First-principles data

With r2SCAN meta-GGA, we obtain for orthorhombic lanthanum aluminum germanide La₃Al₃Ge₂ in Cmcm, no. 63 an E_above_hull of 68 meV atom⁻¹, a cohesion energy of 4.48 eV per atom, a N(EF) of 0.57 per eV per atom, a band-structure Sommerfeld coefficient γ_band of 10.72 mJ/(mol K²) and a crystal density of 5.23 g cm⁻³. With r2SCAN meta-GGA, we obtain for rhombohedral intermetallic SrLa₂Ni in R3m, no. 160 an E_above_hull of 72 meV atom⁻¹, a cohesion energy of 3.66 eV per atom, a N(EF) of 0.96 per eV per atom, a band-structure Sommerfeld coefficient γ_band of 9.08 mJ/(mol K²) and a crystal density of 4.64 g cm⁻³. Calculations on V2CoNi in P4/mmm with r2SCAN meta-GGA yield an E_above_hull of 66 meV atom⁻¹, a cohesion energy of 4.80 eV per atom, a N(EF) of 0.89 per eV per atom, a band-structure Sommerfeld coefficient γ_band of 8.40 mJ/(mol K²) and a crystal density of 7.84 g cm⁻³. With r2SCAN meta-GGA, we obtain for monoclinic NiCoAs₂S₂ in P2₁, no. 4 an E_above_hull of 14 meV atom⁻¹, a cohesion energy of 3.92 eV per atom, a N(EF) of 0.21 per eV per atom, a band-structure Sommerfeld coefficient γ_band of 2.88 mJ/(mol K²) and a crystal density of 6.16 g cm⁻³. Calculations on BaMgGa2 in Pnma with r2SCAN meta-GGA yield an E_above_hull of 30 meV atom⁻¹, a cohesion energy of 2.79 eV per atom, a N(EF) of 0.56 per eV per atom, a band-structure Sommerfeld coefficient γ_band of 5.24 mJ/(mol K²) and a crystal density of 4.59 g cm⁻³. With r2SCAN meta-GGA, we obtain for orthorhombic calcium nickel arsenide Ca₃Ni₄As₄ in Pmmm, no. 47 an E_above_hull of 34 meV atom⁻¹, a cohesion energy of 4.10 eV per atom, a N(EF) of 0.50 per eV per atom, a band-structure Sommerfeld coefficient γ_band of 12.9 mJ/(mol K²) and a crystal density of 5.61 g cm⁻³. With r2SCAN meta-GGA, we obtain for orthorhombic intermetallic MnNi₃Pt₄ in Pmma, no. 51 an E_above_hull of 49 meV atom⁻¹, a cohesion energy of 5.24 eV per atom, a N(EF) of 0.80 per eV per atom, a band-structure Sommerfeld coefficient γ_band of 15.04 mJ/(mol K²), a crystal density of 15.51 g cm⁻³ and a formation energy with SOC of -0.242 eV per atom. Calculations on MgPd2Ga4 in P42/mnm with r2SCAN meta-GGA yield an E_above_hull of 54 meV atom⁻¹, a cohesion energy of 3.45 eV per atom, a N(EF) of 0.31 per eV per atom, a band-structure Sommerfeld coefficient γ_band of 5.11 mJ/(mol K²) and a crystal density of 7.30 g cm⁻³. With r2SCAN meta-GGA, we obtain for tetragonal scandium bismuth oxide Sc₄Bi₂O in I4/mmm, no. 139 an E_above_hull of 104 meV atom⁻¹, a cohesion energy of 4.72 eV per atom, a N(EF) of 0.52 per eV per atom, a band-structure Sommerfeld coefficient γ_band of 8.61 mJ/(mol K²), a crystal density of 6.90 g cm⁻³ and a formation energy with SOC of -1.328 eV per atom. Calculations on orthorhombic intermetallic YAuZn₂ in Cmcm, no. 63 with r2SCAN meta-GGA yield an E_above_hull of 13 meV atom⁻¹, a cohesion energy of 3.21 eV per atom, a N(EF) of 0.59 per eV per atom, a band-structure Sommerfeld coefficient γ_band of 5.60 mJ/(mol K²), a crystal density of 9.22 g cm⁻³ and a formation energy with SOC of -0.608 eV per atom. Calculations on monoclinic intermetallic La₈CoRuPt₂ in P2/m, no. 10 with r2SCAN meta-GGA yield an E_above_hull of 80 meV atom⁻¹, a cohesion energy of 4.97 eV per atom, a N(EF) of 0.78 per eV per atom, a band-structure Sommerfeld coefficient γ_band of 22.0 mJ/(mol K²), a crystal density of 7.05 g cm⁻³ and a formation energy with SOC of -0.472 eV per atom. With r2SCAN+rVV10, we obtain for rhombohedral InSbTe₂ in R3̄m, no. 166 an E_above_hull of 89 meV atom⁻¹, a cohesion energy of 2.81 eV per atom, a N(EF) of 0.05 per eV per atom, a band-structure Sommerfeld coefficient γ_band of 0.48 mJ/(mol K²), a crystal density of 6.52 g cm⁻³ and a formation energy with SOC of -0.195 eV per atom. Calculations on zircon-type dysprosium chromate(V) (DyCrO4) with r2SCAN meta-GGA yield an E_above_hull of 0.0 meV atom⁻¹, a N(EF) of 0.28 per eV per atom, a band-structure Sommerfeld coefficient γ_band of 3.96 mJ/(mol K²), a crystal density of 5.89 g cm⁻³ and a net magnetisation without the 4f contribution of 1 μB per formula unit. Calculations on monoclinic silver lead gold chloride Ag₂PbAuCl₈ in P2/m, no. 10 with r2SCAN+rVV10 yield an E_above_hull of 86 meV atom⁻¹, a cohesion energy of 2.69 eV per atom, a N(EF) of 0.33 per eV per atom, a band-structure Sommerfeld coefficient γ_band of 9.5 mJ/(mol K²), a crystal density of 4.75 g cm⁻³ and a formation energy with SOC of -0.690 eV per atom. With r2SCAN meta-GGA, we obtain for tetragonal strontium palladium zinc antimonide SrPdZnSb₂ in P4/nmm, no. 129 an E_above_hull of 43 meV atom⁻¹, a cohesion energy of 3.18 eV per atom, a N(EF) of 0.20 per eV per atom, a band-structure Sommerfeld coefficient γ_band of 2.35 mJ/(mol K²), a crystal density of 6.89 g cm⁻³ and a formation energy with SOC of -0.687 eV per atom. Calculations on orthorhombic intermetallic Y₆Ru₅Au in Immm, no. 71 with r2SCAN meta-GGA yield an E_above_hull of 17 meV atom⁻¹, a cohesion energy of 5.39 eV per atom, a N(EF) of 0.51 per eV per atom, a band-structure Sommerfeld coefficient γ_band of 14.4 mJ/(mol K²), a crystal density of 8.53 g cm⁻³ and a formation energy with SOC of -0.426 eV per atom.